Q: What does r2SCAN+rVV10 give for RbHgGa2I8 [P-3]?
A: The energy above hull is 72 meV/atom, the cohesive energy is 2.27 eV/atom, the density is 4.81 g/cm³ and the formation energy with spin-orbit coupling is -0.650 eV/atom.

Task: estimate the r2SCAN+U result for RbCuCl3 [C2/c].
Answer: energy above hull 0.0 meV/atom and density 3.27 g/cm³

Task: estimate the r2SCAN+rVV10 result for Zn2SnSe4 (zinc tin selenide) [I-42m].
Answer: energy above hull 25 meV/atom, cohesive energy 3.16 eV/atom, density 5.32 g/cm³ and formation energy with spin-orbit coupling -0.636 eV/atom

Q: What does DFT (r2SCAN) give for Ca2PtO4 (calcium platinum oxide) [Cmmm]?
A: The energy above hull is 6 meV/atom, the cohesive energy is 5.24 eV/atom, the density is 5.58 g/cm³ and the formation energy with spin-orbit coupling is -2.219 eV/atom.

Q: What does DFT (r2SCAN) give for Ag2HgZnF6 (silver mercury zinc fluoride) [P21/c]?
A: The energy above hull is 20 meV/atom, the cohesive energy is 3.01 eV/atom, the density is 7.10 g/cm³ and the formation energy with spin-orbit coupling is -1.702 eV/atom.

Q: What does r2SCAN+rVV10 give for C27H20Br2O3 [P1]?
A: The energy above hull is 210 meV/atom, the cohesive energy is 5.21 eV/atom and the density is 1.68 g/cm³.

Q: What does DFT (r2SCAN) give for Y2SiO4S [Pbcm]?
A: The energy above hull is 0.0 meV/atom, the cohesive energy is 6.75 eV/atom and the density is 4.48 g/cm³.
Experimentally, Y2SiO4S (phase not stated) has a density of 4.513 g/cm³ (from X-ray cell).

Task: estimate the r2SCAN+rVV10 result for K2CoTiS4 (potassium cobalt titanium sulfide) [Fddd].
Answer: energy above hull 13 meV/atom, cohesive energy 4.32 eV/atom and density 2.56 g/cm³

Task: estimate the r2SCAN+rVV10 result for RbBeP (rubidium beryllium phosphide) [Pnma].
Answer: energy above hull 0.0 meV/atom, cohesive energy 3.35 eV/atom and density 2.87 g/cm³

Q: What does r2SCAN+rVV10 give for C4H5ON2I [P-1]?
A: The energy above hull is 380 meV/atom, the cohesive energy is 4.41 eV/atom, the density is 2.46 g/cm³ and the formation energy with spin-orbit coupling is -0.068 eV/atom.

Task: estimate the r2SCAN+rVV10 result for C6H26As2Mn3N8S6 [P-1].
Answer: energy above hull 116 meV/atom, cohesive energy 3.82 eV/atom and density 2.21 g/cm³

Q: What does r2SCAN+U give for ScMoO2 (scandium molybdenum oxide) [C2/c]?
A: The energy above hull is 277 meV/atom and the density is 5.14 g/cm³.